Calculated properties

| crystal | space group | system | method | remark | result |
|---|---|---|---|---|---|
| NdZnSbO | P4/nmm | electrons | HSE | - | Seebeck coefficient at 300 K (doping 1e+18 per cm³) -336 μV/K; Seebeck coefficient at 300 K (doping 1e+19 per cm³) -157 μV/K; Seebeck coefficient at 300 K (doping 1e+20 per cm³) -46 μV/K; Seebeck coefficient at 300 K (doping 1e+21 per cm³) -39 μV/K |
| Ba₂ZnBiSb | Cmc2₁ | electrons | HSE06 with spin–orbit coupling | - | Seebeck coefficient at 300 K (doping 1e+18 per cm³) -207 μV/K; Seebeck coefficient at 300 K (doping 1e+19 per cm³) -83 μV/K; Seebeck coefficient at 300 K (doping 1e+20 per cm³) -60 μV/K |
| Sr2Ca(BO3)2 | C2/m | electrons | r2SCAN with spin–orbit coupling | - | Seebeck coefficient at 300 K (doping 1e+18 per cm³) -432 μV/K; Seebeck coefficient at 300 K (doping 1e+19 per cm³) -240 μV/K; Seebeck coefficient at 300 K (doping 1e+20 per cm³) -84 μV/K; Seebeck coefficient at 300 K (doping 1e+21 per cm³) -20 μV/K |
| La₂Si₂O₇ | P2₁/c | holes | r2SCAN with spin–orbit coupling | - | Seebeck coefficient at 300 K (doping 1e+18 per cm³) 646 μV/K; Seebeck coefficient at 300 K (doping 1e+19 per cm³) 449 μV/K; Seebeck coefficient at 300 K (doping 1e+20 per cm³) 259 μV/K; Seebeck coefficient at 300 K (doping 1e+21 per cm³) 120 μV/K |
| WMoSe₃S | P6̄m2 | electrons | HSE06 with spin–orbit coupling | - | Seebeck coefficient at 300 K (doping 1e+18 per cm³) -420 μV/K; Seebeck coefficient at 300 K (doping 1e+19 per cm³) -226 μV/K; Seebeck coefficient at 300 K (doping 1e+20 per cm³) -57 μV/K |
| cubic K₂SiF₆ | - | electrons | HSE06 with spin–orbit coupling | - | Seebeck coefficient at 300 K (doping 1e+18 per cm³) -419 μV/K; Seebeck coefficient at 300 K (doping 1e+19 per cm³) -227 μV/K; Seebeck coefficient at 300 K (doping 1e+20 per cm³) -76 μV/K |
| LuCuO₂ | R3̄m | holes | HSE06 with spin–orbit coupling | - | Seebeck coefficient at 300 K (doping 1e+18 per cm³) 771 μV/K; Seebeck coefficient at 300 K (doping 1e+19 per cm³) 572 μV/K; Seebeck coefficient at 300 K (doping 1e+20 per cm³) 374 μV/K; Seebeck coefficient at 300 K (doping 1e+21 per cm³) 179 μV/K |
| Y₂Cu₂O₂TeSe | P4mm | holes | HSE06 with spin–orbit coupling | - | Seebeck coefficient at 300 K (doping 1e+18 per cm³) 458 μV/K; Seebeck coefficient at 300 K (doping 1e+19 per cm³) 271 μV/K; Seebeck coefficient at 300 K (doping 1e+20 per cm³) 153 μV/K; Seebeck coefficient at 300 K (doping 1e+21 per cm³) 96 μV/K |
| Bi₂Ge₃Se₆ | R3m | holes | HSE06 with spin–orbit coupling | - | Seebeck coefficient at 300 K (doping 1e+18 per cm³) -3 μV/K; Seebeck coefficient at 300 K (doping 1e+19 per cm³) -3 μV/K; Seebeck coefficient at 300 K (doping 1e+20 per cm³) -3 μV/K |
| TlSmSe2 | R-3m | holes | HSE | - | Seebeck coefficient at 300 K (doping 1e+18 per cm³) 325 μV/K; Seebeck coefficient at 300 K (doping 1e+19 per cm³) 146 μV/K; Seebeck coefficient at 300 K (doping 1e+20 per cm³) 42 μV/K |
| Cu2Al2Se3S | C2 | holes | r2SCAN with spin–orbit coupling | - | Seebeck coefficient at 300 K (doping 1e+18 per cm³) 505 μV/K; Seebeck coefficient at 300 K (doping 1e+19 per cm³) 312 μV/K; Seebeck coefficient at 300 K (doping 1e+20 per cm³) 152 μV/K; Seebeck coefficient at 300 K (doping 1e+21 per cm³) 82 μV/K |
| ordered Ba₃As₀.₅P₁.₅ | R3 | electrons | r2SCAN with spin–orbit coupling | - | Seebeck coefficient at 300 K (doping 1e+18 per cm³) -342 μV/K; Seebeck coefficient at 300 K (doping 1e+19 per cm³) -160 μV/K; Seebeck coefficient at 300 K (doping 1e+20 per cm³) -46 μV/K |
| UN2 | Fm-3m | electrons | r2SCAN with spin–orbit coupling | The undoped crystal's own electrons and holes change the coefficient by 10 μV/K or more up to 10¹⁹ per cm³ at 600 K and up to 10²⁰ at 900 K, and the second set's often at heavier doping and lower temperature too. Those values, of which some even have their sign reversed, hang on the gap, and on giving electrons and holes the same relaxation time. r2SCAN usually makes a gap too narrow. HSE06 gives these bands a gap of 1.35 eV | Seebeck coefficient at 300 K (doping 1e+18 per cm³) -692 μV/K; Seebeck coefficient at 300 K (doping 1e+19 per cm³) -494 μV/K; Seebeck coefficient at 300 K (doping 1e+20 per cm³) -298 μV/K; Seebeck coefficient at 300 K (doping 1e+21 per cm³) -130 μV/K |
| In₂Sn₃S₇ | P2₁/m | holes | r2SCAN with spin–orbit coupling | The undoped crystal's own electrons and holes change the coefficient by 10 μV/K or more up to 10¹⁸ per cm³ at 600 K and up to 10¹⁹ at 900 K, and the second set's often at heavier doping and lower temperature too. Those values hang on the gap, and on giving electrons and holes the same relaxation time. r2SCAN usually makes a gap too narrow. HSE06 gives these bands a gap of 1.02 eV | Seebeck coefficient at 300 K (doping 1e+18 per cm³) 518 μV/K; Seebeck coefficient at 300 K (doping 1e+19 per cm³) 321 μV/K; Seebeck coefficient at 300 K (doping 1e+20 per cm³) 135 μV/K |
| NaLiS | P4/nmm | holes | r2SCAN with spin–orbit coupling | - | Seebeck coefficient at 300 K (doping 1e+18 per cm³) 668 μV/K; Seebeck coefficient at 300 K (doping 1e+19 per cm³) 471 μV/K; Seebeck coefficient at 300 K (doping 1e+20 per cm³) 279 μV/K; Seebeck coefficient at 300 K (doping 1e+21 per cm³) 115 μV/K |
| LuTe₃ | Cmcm | holes | r2SCAN with spin–orbit coupling | The undoped crystal's own electrons and holes change the coefficient by 10 μV/K or more up to 10²⁰ per cm³ at 300 K, up to 10²¹ at 600 K and up to 10²¹ at 900 K, and the second set's often at heavier doping and lower temperature too. Those values, of which some even have their sign reversed, hang on the overlap, and on giving electrons and holes the same relaxation time. r2SCAN can close a real gap | Seebeck coefficient at 300 K (doping 1e+18 per cm³) -4 μV/K; Seebeck coefficient at 300 K (doping 1e+19 per cm³) -4 μV/K |
| As₂SeS₂ | R3̄m | electrons | HSE06 with spin–orbit coupling | - | Seebeck coefficient at 300 K (doping 1e+18 per cm³) -415 μV/K; Seebeck coefficient at 300 K (doping 1e+19 per cm³) -227 μV/K; Seebeck coefficient at 300 K (doping 1e+20 per cm³) -96 μV/K; Seebeck coefficient at 300 K (doping 1e+21 per cm³) -64 μV/K |
| Ba₂Sc₂O₅ | P4/mmm | holes | r2SCAN with spin–orbit coupling | - | Seebeck coefficient at 300 K (doping 1e+18 per cm³) 599 μV/K; Seebeck coefficient at 300 K (doping 1e+19 per cm³) 401 μV/K; Seebeck coefficient at 300 K (doping 1e+20 per cm³) 208 μV/K; Seebeck coefficient at 300 K (doping 1e+21 per cm³) 83 μV/K |
| defect chalcopyrite HgGa₂S₄ | - | electrons | HSE06 with spin–orbit coupling | - | Seebeck coefficient at 300 K (doping 1e+18 per cm³) -301 μV/K; Seebeck coefficient at 300 K (doping 1e+19 per cm³) -126 μV/K; Seebeck coefficient at 300 K (doping 1e+20 per cm³) -34 μV/K |
| Cd(CH4N2S)2(SCN)2·2H2O | P-1 | electrons | HSE06 with spin–orbit coupling | - | Seebeck coefficient at 300 K (doping 1e+18 per cm³) -662 μV/K; Seebeck coefficient at 300 K (doping 1e+19 per cm³) -464 μV/K; Seebeck coefficient at 300 K (doping 1e+20 per cm³) -268 μV/K; Seebeck coefficient at 300 K (doping 1e+21 per cm³) -86 μV/K |
| Tl₂PbZrSe₄ | C2/c | holes | r2SCAN with spin–orbit coupling | The undoped crystal's own electrons and holes change the coefficient by 10 μV/K or more up to 10¹⁸ per cm³ at 900 K, and the second set's often at heavier doping and lower temperature too. Those values hang on the gap, and on giving electrons and holes the same relaxation time. r2SCAN usually makes a gap too narrow. HSE06 gives these bands a gap of 0.82 eV | Seebeck coefficient at 300 K (doping 1e+18 per cm³) 349 μV/K; Seebeck coefficient at 300 K (doping 1e+19 per cm³) 165 μV/K; Seebeck coefficient at 300 K (doping 1e+20 per cm³) 46 μV/K |
| Li₂CrO₄ | R3̄ | electrons | r2SCAN with spin–orbit coupling | The electrons are so heavy that they may hop rather than move in bands, which the calculation assumes | Seebeck coefficient at 300 K (doping 1e+18 per cm³) -810 μV/K; Seebeck coefficient at 300 K (doping 1e+19 per cm³) -612 μV/K; Seebeck coefficient at 300 K (doping 1e+20 per cm³) -413 μV/K; Seebeck coefficient at 300 K (doping 1e+21 per cm³) -217 μV/K |
| PbReO₄Cl | Pmn2₁ | holes | r2SCAN with spin–orbit coupling | - | Seebeck coefficient at 300 K (doping 1e+18 per cm³) 665 μV/K; Seebeck coefficient at 300 K (doping 1e+19 per cm³) 467 μV/K; Seebeck coefficient at 300 K (doping 1e+20 per cm³) 272 μV/K; Seebeck coefficient at 300 K (doping 1e+21 per cm³) 100 μV/K |
| CuAlHfS₄ | Imma | electrons | HSE06 with spin–orbit coupling | - | Seebeck coefficient at 300 K (doping 1e+18 per cm³) -355 μV/K; Seebeck coefficient at 300 K (doping 1e+19 per cm³) -171 μV/K; Seebeck coefficient at 300 K (doping 1e+20 per cm³) -55 μV/K |
| Na₃AgO₂ | Ibam | holes | HSE06 with spin–orbit coupling | - | Seebeck coefficient at 300 K (doping 1e+18 per cm³) 505 μV/K; Seebeck coefficient at 300 K (doping 1e+19 per cm³) 310 μV/K; Seebeck coefficient at 300 K (doping 1e+20 per cm³) 138 μV/K; Seebeck coefficient at 300 K (doping 1e+21 per cm³) 52 μV/K |
| ordered Mg₀.₇₅Hg₀.₂₅Se | Pmn2₁ | holes | HSE06 with spin–orbit coupling | - | Seebeck coefficient at 300 K (doping 1e+18 per cm³) 563 μV/K; Seebeck coefficient at 300 K (doping 1e+19 per cm³) 368 μV/K; Seebeck coefficient at 300 K (doping 1e+20 per cm³) 187 μV/K; Seebeck coefficient at 300 K (doping 1e+21 per cm³) 54 μV/K |
| Hg₂CdS₃ | Cc | holes | HSE06 with spin–orbit coupling | - | Seebeck coefficient at 300 K (doping 1e+18 per cm³) 576 μV/K; Seebeck coefficient at 300 K (doping 1e+19 per cm³) 378 μV/K; Seebeck coefficient at 300 K (doping 1e+20 per cm³) 188 μV/K; Seebeck coefficient at 300 K (doping 1e+21 per cm³) 56 μV/K |
| Mg2Cd3TeS4 | I-4m2 | holes | r2SCAN with spin–orbit coupling | - | Seebeck coefficient at 300 K (doping 1e+18 per cm³) 584 μV/K; Seebeck coefficient at 300 K (doping 1e+19 per cm³) 391 μV/K; Seebeck coefficient at 300 K (doping 1e+20 per cm³) 224 μV/K; Seebeck coefficient at 300 K (doping 1e+21 per cm³) 63 μV/K |
| Ba2CaGa2P4 | C2/m | holes | r2SCAN with spin–orbit coupling | The undoped crystal's own electrons and holes change the coefficient by 10 μV/K or more up to 10¹⁹ per cm³ at 600 K and up to 10²⁰ at 900 K, and the second set's often at heavier doping and lower temperature too. Those values, of which some even have their sign reversed, hang on the gap, and on giving electrons and holes the same relaxation time. r2SCAN usually makes a gap too narrow. HSE06 gives these bands a gap of 0.86 eV | Seebeck coefficient at 300 K (doping 1e+18 per cm³) 618 μV/K; Seebeck coefficient at 300 K (doping 1e+19 per cm³) 420 μV/K; Seebeck coefficient at 300 K (doping 1e+20 per cm³) 228 μV/K; Seebeck coefficient at 300 K (doping 1e+21 per cm³) 61 μV/K |
| YbAuBi | P6₃mc | electrons | r2SCAN with spin–orbit coupling | The undoped crystal's own electrons and holes change the coefficient by 10 μV/K or more up to 10²¹ per cm³ at 300 K, up to 10²¹ at 600 K and up to 10²¹ at 900 K, and the second set's often at heavier doping and lower temperature too. Those values hang on the overlap, and on giving electrons and holes the same relaxation time. r2SCAN can close a real gap | Seebeck coefficient at 300 K (doping 1e+18 per cm³) -87 μV/K; Seebeck coefficient at 300 K (doping 1e+19 per cm³) -87 μV/K; Seebeck coefficient at 300 K (doping 1e+20 per cm³) -86 μV/K; Seebeck coefficient at 300 K (doping 1e+21 per cm³) -68 μV/K |
| CaHgSn | P6₃mc | electrons | HSE06 with spin–orbit coupling | - | Seebeck coefficient at 300 K (doping 1e+18 per cm³) -31 μV/K; Seebeck coefficient at 300 K (doping 1e+19 per cm³) -32 μV/K; Seebeck coefficient at 300 K (doping 1e+20 per cm³) -38 μV/K; Seebeck coefficient at 300 K (doping 1e+21 per cm³) -34 μV/K |
| PbZr₃O₇ | P2₁/m | holes | r2SCAN with spin–orbit coupling | - | Seebeck coefficient at 300 K (doping 1e+18 per cm³) 659 μV/K; Seebeck coefficient at 300 K (doping 1e+19 per cm³) 461 μV/K; Seebeck coefficient at 300 K (doping 1e+20 per cm³) 263 μV/K; Seebeck coefficient at 300 K (doping 1e+21 per cm³) 77 μV/K |